Calculated properties

Ba2CdTe2F2 in P-4m2, on the lattice of Ba2ZnTe2F2 by PBE0 → lowest Γ-point phonon frequency excluding acoustic modes (imaginary reported as negative) 51.93 cm^-1
Cu2SiSe2S in Cmc21 by r2SCAN → K0 77 GPa
CdSr2O3 in Immm by TASK → hole conductivity effective mass (directional harmonic mean) 1.598 m_e
Y2TeS in R3m by HSE06 → K0 80 GPa
FeCo3Ge in R3m by r2SCAN → enthalpy of formation -0.1 eV per atom
Sn2Ir in Fm-3m by r2SCAN → absorption cross section per unit volume of a small sphere in water from 400 to 700 nm 20 μm²/μm³, absorption cross section per unit volume of a small sphere in water from 700 to 1350 nm 6.9 μm²/μm³
ZrGeO4 in I41/a by r2SCAN → temperature coefficient of the conduction band edge at 300 K (fixed lattice) -0.25 meV/K, conduction band edge shift due to zero-point motion in a fixed cell -235 meV, CB edge energy shift ΔEc at 300 K excluding lattice expansion -271 meV
Ru4FeV5 in P4/mmm by r2SCAN → enthalpy of formation -0.3 eV per atom
Bi3In3Au in I4mm by PET-OMAD-S (machine-learned potential) (remark: doubtful: it relaxed to a cell whose proportions differ from the given one's by over 8%; without LO-TO splitting) → maximum zone-center phonon frequency (no LO-TO splitting) 115 cm^-1
Ba2NF (10-14)/MgAl2O4 (100) by r2SCAN+rVV10 → closest atomic contact across the interface 1.79 Å
AgNaY2S4 in Pm by r2SCAN (remark: doubtful) → hole conductivity effective mass (directional harmonic mean) 0.698 m_e
SnAuPdLa in P-3m1 by r2SCAN → zz component of the La electric-field-gradient tensor in its principal axis system -1.95 ×10²¹ V/m², asymmetry parameter of the electric field gradient at La 0.00, abs(CQ) for La 9.70 MHz, maximum lanthanum nuclear quadrupole resonance (NQR) frequency 2.08 MHz, zz component of the Pd electric-field-gradient tensor in its principal axis system 5.16 ×10²¹ V/m², asymmetry parameter of the electric field gradient at Pd 0.00